Computed values

## Ga2TeSe [R3m]
r2SCAN+D3(BJ) results
unit-cell volume (hexagonal axes): 328.4 Å³
number of formula units Z: 3

## AuCuIn2Te4 [Fmm2]
DFT (PBEsol) results
unit cell volume (Z = 4): 994.6 Å³

## Ruddlesden-Popper Ca4Ti3O10
HSE06 hybrid DFT results
unit-cell volume (Z = 4): 790.2 Å³
volume per atom: 11.62 Å³

## KInGe2O6 [C2/c]
DFT-LDA results
volume of the conventional unit cell: 519.6 Å³
number of atoms in the cell: 40
volume per atom: 12.99 Å³

## Na3Mn2PdO6 [C2/m]
PBE+U results
conventional cell volume: 277.0 Å³
number of atoms in the cell: 24

## HfTiGe2 [Pmma]
MACE-MPA-0 (machine-learned potential) results
remark: doubtful
cell volume (8 atoms): 140.5 Å³

## Hf2Co [I4/mcm]
r2SCAN meta-GGA results
unit cell volume (Z = 4): 213.5 Å³

## Li4SrLa15Co4O32 [C2]
r2SCAN+U results
unit cell volume: 1458 Å³
number of formula units Z: 2
volume per atom: 13.02 Å³

## LaZn3N3 [P6_3/m]
HSE06 hybrid DFT results
conventional cell volume (14 atoms): 207.9 Å³

## TaTe2H [R3m]
rev-vdW-DF2 results
cell volume (hexagonal axes, 12 atoms): 246.5 Å³
volume per atom: 20.54 Å³

## L12 PdCu3
DFT-LDA results
conventional cell volume: 47.37 Å³
number of atoms in the cell: 4

## Sr3Nb2SnO9 [P-3m1]
WC results
volume of the conventional unit cell (Z = 1): 199.7 Å³

## Ta2NbMo [P4/mmm]
r2SCAN meta-GGA results
unit cell volume: 69.16 Å³
number of formula units Z: 1

## NaLuAl4 [Pm]
PET-MAD-S 1.6 (machine-learned potential) results
remark: doubtful: it relaxed to a cell whose proportions differ from the given one's by over 8%
unit cell volume: 122.5 Å³
number of atoms in the cell: 6

## ferrous oxide (FeO) [C2/c]
r2SCAN+U results
cell volume (16 atoms): 164.6 Å³

## Nb36MnSi23 [Pmm2]
r2SCAN meta-GGA results
unit cell volume: 954.0 Å³
number of formula units Z: 1